Calculated properties

According to DFT (LDA), CoNiSi4 (space group P4/mmm, tetragonal) has a conventional cell volume (6 atoms) of 73.95 Å³ and a volume per atom of 12.32 Å³.